{"formula": "Rb2PdF3I", "sg": "Amm2", "xc": "PET-MAD-S 1.6+D3(BJ) (machine-learned potential)", "volume of the conventional unit cell [Å³]": 319.2, "number of formula units Z": 2}
{"formula": "Si7C", "sg": "Cm", "xc": "r2SCAN", "volume of the conventional unit cell (16 atoms) [Å³]": 277.7}
{"formula": "Ru2CoNi", "sg": "P-6m2", "xc": "LDA", "volume of the conventional unit cell (Z = 1) [Å³]": 46.53}
{"formula": "NaLi2H3", "sg": "C2/m", "xc": "r2SCAN", "volume of the conventional unit cell [Å³]": 240.7, "number of formula units Z": 4, "volume per atom [Å³]": 10.03}
{"formula": "CdPdAu6", "sg": "I4/mmm", "xc": "PET-OMat-S (machine-learned potential)", "volume of the conventional unit cell [Å³]": 285.6, "number of atoms in the cell": 16}
{"formula": "β-diarsenic tritelluride", "xc": "r2SCAN+D4", "volume of the conventional unit cell (hexagonal axes) [Å³]": 428.0, "number of formula units Z": 3}
{"formula": "SrCaLi2P2", "sg": "P-3m1", "xc": "r2SCAN", "volume of the conventional unit cell [Å³]": 123.6, "number of formula units Z": 1}
{"formula": "NaAg4As2", "sg": "R-3m", "xc": "PBEsol", "volume of the conventional unit cell (hexagonal axes) [Å³]": 409.3, "number of formula units Z": 3}
{"formula": "CdBr2", "sg": "R-3m", "xc": "HSE06+D3", "volume of the conventional unit cell (hexagonal axes, 18 atoms) [Å³]": 588.4}
{"formula": "CsCl-type YTl", "sg": "Pm-3m", "xc": "LDA", "volume of the conventional unit cell [Å³]": 50.05, "number of atoms in the cell": 2}
{"formula": "LaAuO", "sg": "P4/nmm", "xc": "r2SCAN+D3(BJ)-ATM", "volume of the conventional unit cell [Å³]": 122.6, "number of formula units Z": 2, "volume per atom [Å³]": 20.44}
{"formula": "La2Y2O4TeSe", "sg": "Amm2", "xc": "r2SCAN+D3(BJ)", "volume of the conventional unit cell [Å³]": 394.8, "number of formula units Z": 2}
{"formula": "MgCuZnCdSe4", "sg": "I-4", "xc": "PET-OMAD-S (machine-learned potential)", "volume of the conventional unit cell (Z = 2) [Å³]": 382.8, "volume per atom [Å³]": 23.92}
{"formula": "B2 RhAl", "sg": "Pm-3m", "xc": "PBE", "volume of the conventional unit cell [Å³]": 27.28, "number of formula units Z": 1, "volume per atom [Å³]": 13.64}
{"formula": "CaNb2IrPt", "sg": "Fmm2", "xc": "r2SCAN", "volume of the conventional unit cell [Å³]": 419.3, "number of atoms in the cell": 20}
{"formula": "NiAg2Si", "sg": "I4/mmm", "xc": "MACE-MPA-0 (machine-learned potential)", "volume of the conventional unit cell [Å³]": 119.4, "number of atoms in the cell": 8}
{"formula": "TiPt2In", "sg": "P4/mmm", "xc": "SOGGA", "volume of the conventional unit cell [Å³]": 65.13, "number of formula units Z": 1}
{"formula": "2H-tungsten(IV) telluride", "sg": "P63/mmc", "xc": "rev-vdW-DF2", "volume of the conventional unit cell (6 atoms) [Å³]": 159.3, "volume per atom [Å³]": 26.55}
{"formula": "orthorhombic diantimony triselenide", "xc": "HSE06+D3", "volume of the conventional unit cell (20 atoms) [Å³]": 542.6}
{"formula": "V2Cu3Pd3", "sg": "C222", "xc": "PBEsol", "remark": "not the ground state", "volume of the conventional unit cell [Å³]": 207.6, "number of formula units Z": 2}
{"formula": "K2MgBr6", "sg": "C2/m", "xc": "r2SCAN+rVV10", "volume of the conventional unit cell [Å³]": 565.0, "number of atoms in the cell": 18, "volume per atom [Å³]": 31.39}
{"formula": "SmBiW2O9", "sg": "Pnma", "xc": "HSE06+D3", "volume of the conventional unit cell (Z = 4) [Å³]": 718.1, "volume per atom [Å³]": 13.81}
{"formula": "Li2Cu4AlAsCl", "sg": "P4/nmm", "xc": "r2SCAN", "volume of the conventional unit cell (18 atoms) [Å³]": 261.7}
{"formula": "Sr2La2CoFeO8", "sg": "Amm2", "xc": "r2SCAN", "volume of the conventional unit cell [Å³]": 365.1, "number of atoms in the cell": 28}